Calculations on Sr29Ac2O32 (C2/m) with r2SCAN meta-GGA yield a volume of the unit cell (126 atoms) of 2223 Å³ and a volume per atom of 17.64 Å³.
With DFT (PBEsol), we obtain for LaNi2GeSb (P4/nmm) a cell volume V (Z = 2) of 180.6 Å³ and a volume per atom of 18.06 Å³.
Calculations on Mo6CoMn2Ni3 (P4mm) with DFT (PBEsol) yield a unit-cell volume of 155.1 Å³ and a number of formula units Z of 1.
Calculations on TiRh4Al5 intermetallic (P4/mmm) with r2SCAN meta-GGA yield a unit cell volume of 138.1 Å³, a number of formula units Z of 1 and a volume per atom of 13.81 Å³.
With r2SCAN meta-GGA, we obtain for FeZn intermetallic (P4/mmm) a unit cell volume (Z = 1) of 25.02 Å³.
With DFT (PBEsol), we obtain for the vanadium tantalum nitride V3TaN (Pm-3m) a cell volume of 61.85 Å³ and a number of atoms in the cell of 5.
Calculations on RbGeBr2I (P4/mmm) with DFT (PBEsol) yield a conventional cell volume of 173.9 Å³ and a number of atoms in the cell of 5.
Calculations on La4O4(O2)F2 (Cmm2) with r2SCAN meta-GGA yield a volume of the conventional unit cell of 388.6 Å³, a number of formula units Z of 2 and a volume per atom of 16.19 Å³.
With r²SCAN+U+rVV10, we obtain for Cr2MoO8 (Cmm2) a cell volume of 287.3 Å³ and a number of formula units Z of 2.
Calculations on KCd2F5 (Immm) with PET-MAD-S 1.6 (machine-learned potential) yield a unit-cell volume of 232.2 Å³ and a number of formula units Z of 2.
Calculations on lutetium(III) oxide (R3m) with r²SCAN+SOC yield a cell volume (hexagonal axes) of 212.1 Å³ and a number of atoms in the cell of 15.
With rev-vdW-DF2, we obtain for SnGe (Imm2) a conventional cell volume (16 atoms) of 487.7 Å³.
Calculations on CuSiSe2I (Pmn21) with r²SCAN+D4 yield a unit cell volume (Z = 2) of 255.5 Å³.
Calculations on Pd4InGa3Sn4 intermetallic (P-43m) with HSE06 hybrid DFT yield a conventional cell volume of 246.5 Å³ and a number of formula units Z of 1.
With TPSSh, we obtain for MgBe5S2Te4 (P3m1) a unit cell volume (Z = 1) of 256.6 Å³.
Calculations on the magnesium gallium telluride MgGa2Te4 (I-42m) with rev-vdW-DF2 yield a cell volume of 449.8 Å³ and a number of atoms in the cell of 14.
With revPBE+D3(BJ), we obtain for the bismuth aluminum oxide BiAlO3 (R-3c) a unit-cell volume (hexagonal axes) of 323.8 Å³ and a number of atoms in the cell of 30.
With MACE-MPA-0 (machine-learned potential), we obtain for the scandium aluminum indium nitride Sc2AlInN4 (Cm) a volume of the unit cell of 177.6 Å³ and a number of formula units Z of 2.
With r2SCAN meta-GGA, we obtain for Ba2CaPt4In3 intermetallic (P-4m2) a conventional cell volume (Z = 1) of 253.4 Å³.
With r2SCAN meta-GGA, we obtain for Ho4BS3 (Cmmm) a unit cell volume of 326.1 Å³ and a number of formula units Z of 2.
Calculations on Zr2GaC (R3m) with PET-OMat-S (machine-learned potential) yield a unit cell volume (hexagonal axes) of 206.0 Å³ and a number of formula units Z of 3.
With DFT-LDA, we obtain for MgZn3P2S (P4/mmm) a volume of the unit cell (7 atoms) of 125.8 Å³ and a volume per atom of 17.97 Å³.
Calculations on the gallium oxide Ga3O4 (Fd-3m) with GFN1-xTB (tight binding) yield a volume of the unit cell of 658.1 Å³ and a number of atoms in the cell of 56.
Calculations on the scandium cobalt fluoride ScCoF5 (Cmcm) with PBE+U yield a unit-cell volume of 408.2 Å³ and a number of formula units Z of 4.